Simulation summary

SnVSbO₆ in P-31c was studied in r²SCAN+U shifted to the HSE06 gap, where its theoretical optical absorption onset relative to Eg equals 0.89 eV, its threshold energy for direct absorption of 10 per micrometer equals 4.09 eV, its direct contribution to the absorption coefficient at 589 nm equals 0.074 per μm and its ideal PCE at 0.5 μm absorber thickness (direct transitions only) equals 7.1 %. Within r²SCAN shifted to the HSE06 gap, Sr₂Ag₂TeSeF₂ in P4mm is found to have a theoretical optical absorption onset relative to Eg of 0.05 eV, a threshold energy for direct absorption of 10 per micrometer of 3.78 eV, a direct contribution to the absorption coefficient at 589 nm of 2.0 per μm and an ideal PCE at 0.5 μm absorber thickness (direct transitions only) of 21.7 %. Within r²SCAN shifted to the HSE06 gap, K₂CuPu₃O₁₂ in C2/m is found to have a theoretical optical absorption onset relative to Eg of 0.01 eV, a threshold energy for direct absorption of 10 per micrometer of 2.60 eV, a direct contribution to the absorption coefficient at 589 nm of 0.00 per μm and an ideal PCE at 0.5 μm absorber thickness (direct transitions only) of 16.4 %. BaZnCm₂S₅ in I4/mcm was studied in r²SCAN shifted to the HSE06 gap, where its theoretical optical absorption onset relative to Eg equals 0.40 eV, its threshold energy for direct absorption of 10 per micrometer equals 3.27 eV, its direct contribution to the absorption coefficient at 589 nm equals 0.00 per μm and its ideal PCE at 0.5 μm absorber thickness (direct transitions only) equals 8.5 %. PuCl₄ in P2/c was studied in r²SCAN+rVV10 shifted to the HSE06 gap, where its theoretical optical absorption onset relative to Eg equals 0.19 eV, its threshold energy for direct absorption of 10 per micrometer equals 2.76 eV, its direct contribution to the absorption coefficient at 589 nm equals 0.00 per μm and its ideal PCE at 0.5 μm absorber thickness (direct transitions only) equals 11.2 %. Within r²SCAN+rVV10 shifted to the HSE06 gap, Tl₃YU₂Te₆ in C2/m is found to have a theoretical optical absorption onset relative to Eg of 0.14 eV, a threshold energy for direct absorption of 10 per micrometer of 1.51 eV, a direct contribution to the absorption coefficient at 589 nm of 14 per μm and an ideal PCE at 0.5 μm absorber thickness (direct transitions only) of 28.7 %. Within r²SCAN+U shifted to the HSE06 gap, Ca₂CoTiO₆ in P2₁/c is found to have a theoretical optical absorption onset relative to Eg of 0.11 eV, a threshold energy for direct absorption of 10 per micrometer of 2.70 eV, a direct contribution to the absorption coefficient at 589 nm of 0.00 per μm and an ideal PCE at 0.5 μm absorber thickness (direct transitions only) of 11.4 %. K₆Tl₂Sb₃ in C2/c was studied in r²SCAN+rVV10 shifted to the HSE06 gap, where its theoretical optical absorption onset relative to Eg equals 0.08 eV, its threshold energy for direct absorption of 10 per micrometer equals 0.62 eV, its direct contribution to the absorption coefficient at 589 nm equals 29 per μm and its ideal PCE at 0.5 μm absorber thickness (direct transitions only) equals 14.2 %. Within r²SCAN+rVV10 shifted to the HSE06 gap, BiSb₃Te₆ in R3m is found to have a theoretical optical absorption onset relative to Eg of 0.18 eV, a threshold energy for direct absorption of 10 per micrometer of 1.02 eV, a direct contribution to the absorption coefficient at 589 nm of 120 per μm and an ideal PCE at 0.5 μm absorber thickness (direct transitions only) of 15.0 %. Within r²SCAN+rVV10 shifted to the HSE06 gap, Rb₂Pd₃Se₄ in Fmmm is found to have a theoretical optical absorption onset relative to Eg of 0.26 eV, a threshold energy for direct absorption of 10 per micrometer of 2.20 eV, a direct contribution to the absorption coefficient at 589 nm of 2.8 per μm and an ideal PCE at 0.5 μm absorber thickness (direct transitions only) of 21.6 %. Within r²SCAN shifted to the HSE06 gap, AgSnAsS₄ in Imma is found to have a theoretical optical absorption onset relative to Eg of 0.76 eV, a threshold energy for direct absorption of 10 per micrometer of 2.24 eV, a direct contribution to the absorption coefficient at 589 nm of 4.6 per μm and an ideal PCE at 0.5 μm absorber thickness (direct transitions only) of 13.0 %. Within r²SCAN+rVV10 shifted to the HSE06 gap, Cs₂MnTaS₄ in Fddd is found to have a theoretical optical absorption onset relative to Eg of 0.36 eV, a threshold energy for direct absorption of 10 per micrometer of 0.93 eV, a direct contribution to the absorption coefficient at 589 nm of 2.0 per μm and an ideal PCE at 0.5 μm absorber thickness (direct transitions only) of 12.1 %. Within r²SCAN shifted to the HSE06 gap, SrAl2B28 in P1 is found to have a theoretical optical absorption onset relative to Eg of 0.38 eV, a threshold energy for direct absorption of 10 per micrometer of 3.34 eV, a direct contribution to the absorption coefficient at 589 nm of 4.1 per μm and an ideal PCE at 0.5 μm absorber thickness (direct transitions only) of 22.2 %. Cs₃AlP₂ in P2₁/c was studied in r²SCAN+rVV10 shifted to the HSE06 gap, where its theoretical optical absorption onset relative to Eg equals 0.31 eV, its threshold energy for direct absorption of 10 per micrometer equals 2.69 eV, its direct contribution to the absorption coefficient at 589 nm equals 0.93 per μm and its ideal PCE at 0.5 μm absorber thickness (direct transitions only) equals 17.6 %. Ca3PbTe4 in Pmmm was studied in r²SCAN+rVV10 shifted to the HSE06 gap, where its theoretical optical absorption onset relative to Eg equals 0.00 eV, its threshold energy for direct absorption of 10 per micrometer equals 2.26 eV, its direct contribution to the absorption coefficient at 589 nm equals 0.00 per μm and its ideal PCE at 0.5 μm absorber thickness (direct transitions only) equals 19.7 %. MnThSe₃ in Cmcm was studied in r²SCAN shifted to the HSE06 gap, where its theoretical optical absorption onset relative to Eg equals 0.80 eV, its threshold energy for direct absorption of 10 per micrometer equals 2.83 eV, its direct contribution to the absorption coefficient at 589 nm equals 0.24 per μm and its ideal PCE at 0.5 μm absorber thickness (direct transitions only) equals 10.9 %. Within r²SCAN+U shifted to the HSE06 gap, KNa₂UF₆ in R3 is found to have a theoretical optical absorption onset relative to Eg of 1.38 eV, a threshold energy for direct absorption of 10 per micrometer of 4.16 eV, a direct contribution to the absorption coefficient at 589 nm of 0.00 per μm and an ideal PCE at 0.5 μm absorber thickness (direct transitions only) of 4.2 %. CoFe3V2(PO4)6 in P1 was studied in r²SCAN+U shifted to the HSE06 gap, where its theoretical optical absorption onset relative to Eg equals 0.05 eV, its threshold energy for direct absorption of 10 per micrometer equals 3.82 eV, its direct contribution to the absorption coefficient at 589 nm equals 0.00 per μm and its ideal PCE at 0.5 μm absorber thickness (direct transitions only) equals 5.3 %. Within r²SCAN shifted to the HSE06 gap, Tl₃Pu₂TiS₆ in C2/m is found to have a theoretical optical absorption onset relative to Eg of 0.05 eV, a threshold energy for direct absorption of 10 per micrometer of 2.00 eV, a direct contribution to the absorption coefficient at 589 nm of 19 per μm and an ideal PCE at 0.5 μm absorber thickness (direct transitions only) of 26.0 %. Within r²SCAN shifted to the HSE06 gap, Na₂PdS₂ in Cmc2₁ is found to have a theoretical optical absorption onset relative to Eg of 0.59 eV, a threshold energy for direct absorption of 10 per micrometer of 2.76 eV, a direct contribution to the absorption coefficient at 589 nm of 0.00 per μm and an ideal PCE at 0.5 μm absorber thickness (direct transitions only) of 7.6 %. Tl₂NiPd₃Se₆ in P-3m1 was studied in r²SCAN shifted to the HSE06 gap with spin–orbit coupling, where its theoretical optical absorption onset relative to Eg equals 0.02 eV, its threshold energy for direct absorption of 10 per micrometer equals 0.99 eV, its direct contribution to the absorption coefficient at 589 nm equals 59 per μm and its ideal PCE at 0.5 μm absorber thickness (direct transitions only) equals 13.7 %. Y₆IrI₁₀ in P-1 was studied in r²SCAN+rVV10 shifted to the HSE06 gap, where its theoretical optical absorption onset relative to Eg equals 0.05 eV, its threshold energy for direct absorption of 10 per micrometer equals 1.89 eV, its direct contribution to the absorption coefficient at 589 nm equals 14 per μm and its ideal PCE at 0.5 μm absorber thickness (direct transitions only) equals 11.6 %. Within r²SCAN shifted to the HSE06 gap with spin–orbit coupling, BiAuS₂ in P1 is found to have a theoretical optical absorption onset relative to Eg of 0.21 eV, a threshold energy for direct absorption of 10 per micrometer of 1.78 eV, a direct contribution to the absorption coefficient at 589 nm of 27 per μm and an ideal PCE at 0.5 μm absorber thickness (direct transitions only) of 22.8 %. Within r²SCAN+rVV10 shifted to the HSE06 gap, C₁₃H₁₁N₃O₇ in P2₁ is found to have a theoretical optical absorption onset relative to Eg of 0.23 eV, a threshold energy for direct absorption of 10 per micrometer of 4.15 eV, a direct contribution to the absorption coefficient at 589 nm of 0.00 per μm and an ideal PCE at 0.5 μm absorber thickness (direct transitions only) of 4.2 %. Within r²SCAN+rVV10 shifted to the HSE06 gap, IBr in Cmcm is found to have a theoretical optical absorption onset relative to Eg of 0.22 eV, a threshold energy for direct absorption of 10 per micrometer of 2.94 eV, a direct contribution to the absorption coefficient at 589 nm of 0.00 per μm and an ideal PCE at 0.5 μm absorber thickness (direct transitions only) of 11.2 %. Within r²SCAN shifted to the HSE06 gap with spin–orbit coupling, K₂BiInS₄ in P2/m is found to have a theoretical optical absorption onset relative to Eg of 0.38 eV, a threshold energy for direct absorption of 10 per micrometer of 2.75 eV, a direct contribution to the absorption coefficient at 589 nm of 0.00 per μm and an ideal PCE at 0.5 μm absorber thickness (direct transitions only) of 10.4 %. Within r²SCAN shifted to the HSE06 gap, Sr₂BeZrS₅ in Cmc2₁ is found to have a theoretical optical absorption onset relative to Eg of 0.45 eV, a threshold energy for direct absorption of 10 per micrometer of 3.24 eV, a direct contribution to the absorption coefficient at 589 nm of 0.40 per μm and an ideal PCE at 0.5 μm absorber thickness (direct transitions only) of 13.1 %. Ba₄CaCu₂V₄F₂₈ in C2 was studied in r²SCAN+U shifted to the HSE06 gap, where its theoretical optical absorption onset relative to Eg equals 0.01 eV, its threshold energy for direct absorption of 10 per micrometer equals 2.71 eV, its direct contribution to the absorption coefficient at 589 nm equals 1.0 per μm and its ideal PCE at 0.5 μm absorber thickness (direct transitions only) equals 9.6 %. TiS3 in P21/m was studied in r²SCAN+rVV10 shifted to the HSE06 gap, where its theoretical optical absorption onset relative to Eg equals 0.55 eV, its threshold energy for direct absorption of 10 per micrometer equals 1.82 eV and its ideal PCE at 0.5 μm absorber thickness (direct transitions only) equals 18.8 %. Li₂BaSrAsP in P3m1 was studied in r²SCAN shifted to the HSE06 gap, where its theoretical optical absorption onset relative to Eg equals 0.17 eV, its threshold energy for direct absorption of 10 per micrometer equals 2.36 eV, its direct contribution to the absorption coefficient at 589 nm equals 3.5 per μm and its ideal PCE at 0.5 μm absorber thickness (direct transitions only) equals 23.6 %. Within r²SCAN+U shifted to the HSE06 gap, Tl₂VF₄ in I4/mmm is found to have a theoretical optical absorption onset relative to Eg of 0.49 eV, a threshold energy for direct absorption of 10 per micrometer of 5.06 eV, a direct contribution to the absorption coefficient at 589 nm of 1.0 per μm and an ideal PCE at 0.5 μm absorber thickness (direct transitions only) of 19.0 %. Hg₄AsI₅ in Cmce was studied in r²SCAN+rVV10 shifted to the HSE06 gap, where its theoretical optical absorption onset relative to Eg equals 0.50 eV, its threshold energy for direct absorption of 10 per micrometer equals 2.84 eV, its direct contribution to the absorption coefficient at 589 nm equals 0.23 per μm and its ideal PCE at 0.5 μm absorber thickness (direct transitions only) equals 13.4 %.